First-principles data

[r2SCAN] Cu2P3O10 (space group #11): worst-axis ρ_0λ = 691 ×10⁻¹⁶ Ω m², spin polarization of the current = -100 %
[r2SCAN] Ag3LiO2 (space group #72): O rms displacement from equilibrium along a, ⟨u_a²⟩^(1/2), at 298 K = 0.120 Å, square root of the b-axis mean-square displacement of O at 298 K = 0.109 Å, u_rms of O along c at 298 K = 0.105 Å
[r2SCAN] Zn2Mg5 (space group #15): ⟨q_Bader⟩(Mg) = 1.32 e, ⟨q_Bader⟩(Zn) = -3.30 e
[r2SCAN] Sc4HfZr (space group C2/c) (remark: metallic, and in good metals electrons carry most of the heat): B/G = 1.80, longitudinal sound velocity = 4.77 km s⁻¹, v_t = 2.70 km s⁻¹, mean sound velocity v_m = 3.00 km s⁻¹, Debye temperature θ_D = 309 K, lower limit of lattice thermal conductivity = 0.68 W m⁻¹ K⁻¹
[r2SCAN+rVV10] NH4CH2O2N (space group Ibam): N 2p orbital occupancy per atom = 4.2, DOS-weighted average of E − E_VBM over occupied N 2p states = -5.78 eV
[HSE06] PtSc7Cl12 (space group R-3): calculated energy gap = 1.2 eV
[r2SCAN+D3(BJ)] PNO2F6 (space group #12), biaxial ε_∥ = -1%, (001) plane: a = 8.477 Å, b-axis lattice constant = 5.476 Å, c-axis length = 4.826 Å, mass per unit volume = 2.832 g/cc, mean nearest-neighbor separation = 1.472 Å, shortest F–neighbor distance in the first coordination shell = 1.612 Å
[r2SCAN] Zn9PtPd2 (space group #2): principal EFG component V_zz at the Pd site = 2.67 ×10²¹ V/m², asymmetry parameter of the electric field gradient at Pd = 0.84, absolute value of eQV_zz/h at the palladium nucleus = 42.6 MHz, frequency of the uppermost Pd NQR line = 11.6 MHz
[r2SCAN] cobalt mercury thiocyanate (space group #82): maximum phonon frequency = 2198 cm^-1, highest zone-centre LO frequency = 2193 cm^-1, average phonon frequency = 464 cm^-1, Debye temperature θ_D from the average phonon frequency = 891 K, largest phonon band gap = 1318 cm^-1, zero-point energy = 86.4 meV atom⁻¹
[r2SCAN+rVV10 shifted to the HSE06 gap] C14H16MnN2O6 (space group #14): n at 589 nm along the indicatrix axis 29° from the crystallographic c axis = 1.56, n_b(589 nm) = 1.85, n (λ = 589 nm, E at 16° to a) = 1.85
[r2SCAN+rVV10 with HSE06 band edges] R-3m SrSn2As2(0001) on R-3m BaTiF6(11-20) (remark: this method failed a lab check: a barrier's change between two metals on one substrate): n-type Schottky barrier height = 0.625 eV, p-type Schottky barrier height = 6.01 eV
[r2SCAN+rVV10] DyO2H2Br (space group #11) (remark: 4f levels left out): hull distance = 0.0 meV atom⁻¹, mass per unit volume = 6.18 g/cc
[PBEsol] InCuPdHf (space group #216): shear modulus μ = 42 GPa, Young's modulus E = 116 GPa
[HSE06] beta-silicon nitride, O interstitial next to a C dopant on a Si site (remark: some electrons of C_Si–O_i(-6) may be the host's own; C_Si–O_i(-6) may not be converged; C_Si–O_i can rearrange into a lower defect; C_Si(-4) can rearrange into a lower defect; some electrons of C_Si(-4) may be the host's own; C_Si(-4) may not be converged; the host may rearrange around O_i(-2)): pair binding energy for n-type limit, E_F = E_c (> 0 is attractive) = -1.64 eV
[r2SCAN+rVV10 shifted to the HSE06 gap] TlRbSe2 (space group #140): calculated excess of the optical onset over the energy gap = 0.11 eV, optical absorption edge at 10 μm⁻¹ (direct transitions only) = 2.50 eV, coefficient of direct absorption for 589 nm light = 2.0 per μm, ideal solar cell efficiency for a 0.5 μm thick absorber with direct absorption only = 20.4 %
[r2SCAN with HSE06 band edges] Na2KP3O9 (space group #2), N dopant on an O site, 2i site, fractional coordinates 0.15, 0.87, 0.35, growth regime where this defect forms most readily: ΔE_f(q = 0) with the Fermi energy at the VBM = 1.99 eV, ΔE_f(q = -1) with the Fermi energy at the VBM = 4.57 eV
[r2SCAN] Sc4PNS2 (space group #10): S 3p orbital occupancy per atom = 4.8, normalized first moment of the occupied S 3p projected density of states about E_F = -4.96 eV
[r2SCAN+rVV10] rhombohedral BiAlO3 (space group R3c): total magnetic moment per atom = 0.0 μB/atom
[HSE12s] MgZrZn2, (110) film, about 12 Å thick: electronic DOS in a window of about ±0.2 eV centered on the Fermi energy = 0.423 states/eV per atom
[r2SCAN+rVV10 shifted to the HSE06 gap] MgLiBrCl2 (space group #11): optical absorption edge at 1 μm⁻¹ (direct transitions only) = 6.36 eV, calculated excess of the optical onset over the energy gap = 0.07 eV, optical absorption edge at 10 μm⁻¹ (direct transitions only) = 7.01 eV, coefficient of direct absorption for 589 nm light = 0.00 per μm, ideal solar cell efficiency for a 0.5 μm thick absorber with direct absorption only = 0.0 %
[r2SCAN+rVV10] Al0.5Sc0.5O1.5 glass (remark: a learned potential made the glass): Cahill-Pohl minimum thermal conductivity at 300 K = 1.3 W m⁻¹ K⁻¹, Cahill-Pohl minimum thermal conductivity at high temperature = 1.6 W m⁻¹ K⁻¹, P-wave velocity V_P = 6.92 km s⁻¹, shear wave velocity = 3.82 km s⁻¹
[DD-RSH-CAM] LuCdNO (space group #51): calculated energy gap = 2.2 eV
[r2SCAN] rock salt titanium nitride (space group #225): electronic DOS in a window of about ±0.2 eV centered on the Fermi energy = 0.405 states/eV per atom, average Fermi velocity = 7.306 10⁵ m/s, Drude ħω_p (rms average over x, y and z) = 7.844 eV, direction-averaged resistivity scaling figure of merit (ρ_0λ) = 6.046 10⁻¹⁶ Ω m² [measured: plasma energy 7 eV]
[r2SCAN] Rh5CaP3 (space group #63), (113) surface plane: surface energy γ = 1.4 J/m^2
[LDA] ordered CdPbSe0.5S1.5 (space group #5), cell parameters taken from Cd2Hg2SeS3: calculated energy gap = 0.5 eV
[r2SCAN] Pt5P2 (space group #15): imaginary part of the dielectric function at 633 nm = 23
[r2SCAN] UBa2Na2O2S4 (space group #2): C45 = -3.7 GPa, C46 = 3.6 GPa, C56 = -3.0 GPa
[r2SCAN+rVV10] Pd2N2F3 (space group #12): Pd 4d orbital occupancy per atom = 8.6, DOS-weighted average of E − E_VBM over occupied Pd 4d states = -2.23 eV, N 2p orbital occupancy per atom = 3.2, DOS-weighted average of E − E_VBM over occupied N 2p states = -7.96 eV, F 2p orbital occupancy per atom = 5.6, DOS-weighted average of E − E_VBM over occupied F 2p states = -4.87 eV
[r2SCAN] ordered HfTa0.5Nb0.5Ge (space group #71): optical reflectivity R at 450 nm = 50 %, optical reflectivity R at 550 nm = 53 %, optical reflectivity R at 633 nm = 52 %, optical reflectivity R at 650 nm = 53 %
[r2SCAN+rVV10] TbHg(110) on top of AlGaN2(100) [wurtzite (11-20)]: shortest film–substrate distance = 2.16 Å, interface dipole barrier = -0.93 eV
[r2SCAN] AlNbHf2 (space group #63), (111) surface plane: surface energy γ = 2.2 J/m^2
[r2SCAN+rVV10] ordered Bi2Te1.5S1.5 (space group #160): C11 = 83.9 GPa, C12 = 22.6 GPa, C13 = 18.6 GPa, C33 = 34.0 GPa, C44 = 16.4 GPa, C14 = 8.3 GPa